## monoclinic WO3 [P21/c], -3% uniaxial strain along [100], other dimensions held
DFT-PBEsol results
softest optical mode frequency at q = 0 (negative if unstable): 35.05 1/cm

## ZnAg3 [Pm-3m]
PET-OMAD-S (machine-learned potential) results
softest optical mode frequency at q = 0 (negative if unstable): 106.6 1/cm